Simulation summary

formula & space group & theory & interband onset [eV] & sunlight absorbed by an opaque piece [%] & daylight through a 10 nm film [%] & width of hyperbolic range [eV] & mean interband ε2 from 800 to 2500 nm \\
\hline
CuScTe$_2$ & P2/m & r2SCAN+rVV10 & 0.84 & 59 & 37 & 0.00 & 5.5 \\
Ag$_6$GeO$_4$(SeO$_4$) & I4$_1$/amd & DFT-r2SCAN & 1.24 & 81 & 77 & 0.00 & 0.60 \\